Computed values

germanium (space group P-62m) | PET-OMAD-S (machine-learned potential) (remark: doubtful: it relaxed to a cell whose proportions differ from the given one's by over 8%) | cell volume (9 atoms): 164.8 Å³
MgHfAu2 (space group Fm-3m) | HSE06 | unit-cell volume: 293.5 Å³ | number of formula units Z: 4
HfPdNi (space group I4mm) | AM05 | unit-cell volume (6 atoms): 89.99 Å³ | volume per atom: 15.00 Å³
Li2AuCl3 (space group P-3m1) | PBEsol | cell volume V: 107.9 Å³ | number of atoms in the cell: 6 | volume per atom: 17.98 Å³
PbCdSnSe3 (space group C2) | PBEsol (remark: doubtful: it relaxed to a cell whose proportions differ from the given one's by over 8%) | unit cell volume (Z = 2): 307.8 Å³
Ba2Sc2O5 (space group P4/mmm) | r2SCAN | cell volume: 141.2 Å³ | number of formula units Z: 1
CsYV2O6 (space group P4/mmm) | PBE | conventional cell volume (Z = 1): 119.5 Å³
PbGeSSe (space group Pmn21) | PBEsol | unit cell volume: 191.0 Å³ | number of formula units Z: 2
Ga2SeS2 (space group P-3m1) | r2SCAN+rVV10 | volume of the conventional unit cell (Z = 2): 214.6 Å³
Mo3CAs (space group Cmcm) | PET-OMat-S (machine-learned potential) | unit cell volume (20 atoms): 276.4 Å³
CaZnF5 (space group C2/c) | r2SCAN | unit-cell volume (28 atoms): 398.4 Å³
Pt3P2 (space group P-4m2) | BEEF-vdW | conventional cell volume: 80.57 Å³ | number of formula units Z: 1
C17H10N5O8Te4 (space group P-1) | HSE06+D3(BJ) (remark: doubtful: the cell isn't fully relaxed) | unit cell volume: 1126 Å³ | number of formula units Z: 2
LaTcO4Cl (space group C2/m) | r2SCAN | unit cell volume (Z = 4): 540.7 Å³
Cs2AuIn6 (space group I4/mmm) | r2SCAN+rVV10 | unit cell volume (Z = 2): 586.4 Å³
strontium nitride iodide (space group R-3m) | PET-OMat-S (machine-learned potential) | cell volume V (hexagonal axes, Z = 3): 330.2 Å³ | volume per atom: 27.52 Å³
Sr4Bi2Te (space group I-42d) | r2SCAN+rVV10 | unit cell volume: 1016 Å³ | number of atoms in the cell: 28
Sc2Ga3 (space group Fdd2) | r2SCAN | cell volume (40 atoms): 731.6 Å³
LuRhAl (space group Pnma) | r2SCAN | unit cell volume: 217.9 Å³ | number of atoms in the cell: 12
WNi3Mg2 (space group P4/mmm) | r2SCAN | volume of the unit cell: 80.44 Å³ | number of atoms in the cell: 6
SrCaAuGa (space group Amm2) | r2SCAN | unit-cell volume: 225.2 Å³ | number of atoms in the cell: 8 | volume per atom: 28.15 Å³
cubic CsHgCl3 (space group Pm-3m) | r2SCAN+rVV10 | volume of the unit cell (5 atoms): 147.3 Å³
Mg3ZnO4 (space group P4/mmm) | WC | conventional cell volume: 75.88 Å³ | number of formula units Z: 1 | volume per atom: 9.486 Å³
FeMoCo16 (space group C2/m) | PBEsol | volume of the unit cell (36 atoms): 382.5 Å³
Ag8Sn (space group I4/mmm) | SevenNet-l3i5 (machine-learned potential) | unit cell volume (Z = 2): 336.8 Å³
B19 WIr (space group Pmma) | r2SCAN | cell volume: 59.50 Å³ | number of formula units Z: 2
RuCo2Al3 (space group P4/mmm) | PBEsol | conventional cell volume (Z = 1): 71.77 Å³
YZr3N4 (space group Pm-3m) | PBEsol | unit cell volume (Z = 1): 98.40 Å³
LiSrN2 (space group Amm2) | r2SCAN | cell volume V (8 atoms): 105.8 Å³
KRh2As2 (space group I4/mmm) | r2SCAN+rVV10 | conventional cell volume (Z = 2): 209.4 Å³
HfPt5As (space group P4/mmm) | r2SCAN | cell volume (7 atoms): 115.8 Å³ | volume per atom: 16.54 Å³
CuCPS (space group Pm) | PBEsol | conventional cell volume: 139.6 Å³ | number of atoms in the cell: 8 | volume per atom: 17.45 Å³